Computed values

- hexagonal Lu₆CoBi₂ [P6̄2m], gap: HSE06, wavelength: 365, period: 100, width: 30, height: 150: PBEsol, with independent particles 365 nm refractive index (RI) of the film 2.68, k (film, λ = 365 nm) 2.52
- orthorhombic PbSc₂Te₃Se [Pnma], gap: own, wavelength: 365, period: 100, width: 30, height: 150: r2SCAN, with independent particles 365 nm refractive index (RI) of the film 3.11, k (film, λ = 365 nm) 2.41